First-principles data

crystal, symmetry, theory, remark, result
ordered PtSe0.5Te1.5, P-1, rev-vdW-DF2, -, unit cell volume 298.0 Å³; number of atoms in the cell 12
NaMgSb, P4/nmm, WC, -, unit cell volume (Z = 2) 162.8 Å³
Sc2LaNi, P4mm, PET-OMat-S (machine-learned potential), -, volume of the unit cell (4 atoms) 93.73 Å³
NbGa3, I4/mmm, PBEsol, -, unit-cell volume 123.6 Å³; number of formula units Z 2
Sr2AlGeP, P21/m, PBEsol, -, conventional cell volume (10 atoms) 277.2 Å³
Ir10CoNi, I4/mmm, HSE06, doubtful, cell volume 327.7 Å³; number of formula units Z 2; volume per atom 13.65 Å³
HgZn4S2Te3, R3m, r2SCAN, -, volume of the unit cell (hexagonal axes) 782.1 Å³; number of formula units Z 3
InAlPSb, P3m1, PET-OMAD-S (machine-learned potential), -, volume of the conventional unit cell 107.1 Å³; number of formula units Z 1
LaIn2O4I, P4/mmm, B3LYP+SOC, -, unit cell volume 154.6 Å³; number of formula units Z 1
Co, Fm-3m, PBEsol, -, unit cell volume (4 atoms) 41.58 Å³; volume per atom 10.39 Å³
La2BrF7, Cm, r2SCAN+rVV10, -, unit cell volume 306.8 Å³; number of atoms in the cell 20
PtNiGe2, P21/m, r2SCAN, -, cell volume (Z = 2) 119.2 Å³
beta-metaboric acid, -, r2SCAN, -, unit cell volume 425.8 Å³; number of atoms in the cell 48
ordered Mg0.8Zn0.2O, R-3m, r2SCANh, -, "conventional cell volume (hexagonal axes, 30 atoms) 279.0 Å³; volume per atom 9.300 Å³"
TiSi2C2Sn, P3m1, PBEsol, -, volume of the unit cell (Z = 1) 84.80 Å³
La2EuCaMg2, I4/mmm, HSE06, -, unit-cell volume 873.6 Å³; number of formula units Z 4
chalcopyrite CuBSe2, -, PBEsol+D3, -, unit cell volume (16 atoms) 264.3 Å³; volume per atom 16.52 Å³
Na2PdI6, I4/mmm, r2SCAN, -, unit-cell volume 667.9 Å³; number of formula units Z 2
Cr3AlC2, P63/mmc, r2SCAN, -, unit-cell volume 130.8 Å³; number of formula units Z 2; volume per atom 10.90 Å³
WOI3, P42/mnm, r2SCAN+rVV10, -, cell volume V (Z = 4) 585.6 Å³; volume per atom 29.28 Å³
FeZn5, Cmmm, PBEsol, -, unit-cell volume (Z = 2) 156.6 Å³
CsGeO6I, P312, HSE06, -, volume of the conventional unit cell (Z = 1) 150.9 Å³
ordered La2Mg0.5Zn2.5, P4/m, PBE, -, cell volume (10 atoms) 261.1 Å³
BaSrMg2In6, C222, MS0, -, unit cell volume 570.0 Å³; number of atoms in the cell 20
NaCuSe, P4/nmm, LDA, -, volume of the conventional unit cell (6 atoms) 105.2 Å³
cubic perovskite rubidium germanium bromide, -, LDA, -, unit cell volume (Z = 1) 154.8 Å³
Ta2VSi2Ge, Cmmm, MACE-MPA-0 (machine-learned potential), -, unit-cell volume 182.5 Å³; number of formula units Z 2
PtCu2, P-3m1, SevenNet-l3i5 (machine-learned potential), -, unit cell volume 40.27 Å³; number of formula units Z 1
Ta4N3, Fmmm, r2SCAN, -, conventional cell volume 329.2 Å³; number of formula units Z 4; volume per atom 11.76 Å³
Rb2HfO3, Cmcm, r2SCAN+rVV10, -, unit cell volume 454.3 Å³; number of atoms in the cell 24; volume per atom 18.93 Å³
Hf3Se2, P63/mmc, r2SCAN, -, unit cell volume (10 atoms) 202.5 Å³
MgPb2SnTeS3, Pm, HSE06, -, volume of the unit cell (8 atoms) 213.9 Å³; volume per atom 26.74 Å³